Computed values

When triclinic RbNpI₂Br₆ (space group No. 2) is calculated with r2SCAN+rVV10, the total spin moment per formula unit is 0.00 μB.

When monoclinic Cu₂AmO₂(PO₄)₂ (space group No. 12) is calculated with DFT (r2SCAN), the magnetic moment per formula unit is 0.00 μB.

We ran PBE+U on orthorhombic CsSrFeO₃ (space group No. 64) and found that its total magnetic moment is 0.00 μB/formula unit.

When cubic BaFeO3 (space group Pm-3m) is calculated with DFT (r2SCAN), the magnetic moment is 4.00 μB/formula unit.

When tetragonal Tl₂FeAuCl₆ (space group No. 139) is calculated with r2SCAN+U+rVV10, the magnetic moment per formula unit is 0.00 μB.

When tetragonal PrOCl (space group No. 129) is calculated with DFT (r2SCAN) (remark: other calculations of this phase find no net moment), the total spin moment is 2.00 μB/formula unit.

When Nb2BSe (space group P63/mmc) is calculated with DFT (r2SCAN), the magnetic moment is 0.00 μB/formula unit.

When orthorhombic YNiIr₂Si₂ (space group No. 74) is calculated with DFT (r2SCAN), the total spin moment per formula unit is 0.00 μB.

When tetragonal Ce₂PdIn₈ (space group No. 123) is calculated with DFT-PBEsol (remark: other calculations of this phase find no net moment), the net moment is 1.17 μB per formula unit.

When orthorhombic MnFe₂ (space group No. 67) is calculated with DFT-PBEsol (remark: another spin order may be lower), the net magnetic moment is 5.03 μB/formula unit.

We ran DFT (r2SCAN) on trigonal CdMn₃SeS₃ (space group No. 156) and found that its net magnetic moment is 0.00 μB/formula unit.

We ran r2SCAN+rVV10 on tetragonal NaSH (space group No. 99) and found that its total spin moment is 0.00 μB per formula unit.

When AgTiVO5 (space group P21/c) is calculated with DFT (r2SCAN), the total spin moment per formula unit is 0.00 μB.

We ran DFT (r2SCAN) on tetragonal LiAlGeSe₄ (space group No. 82) and found that its magnetic moment is 0.00 μB/formula unit.

We ran hybrid DFT (HSE06) on Cu2HgGeSe3S (space group Cm) and found that its total spin moment is 0.00 μB per formula unit.

We ran DFT (r2SCAN) on tetragonal UPd₅Al₂ (space group No. 139) and found that its total spin moment is 2.51 μB/formula unit.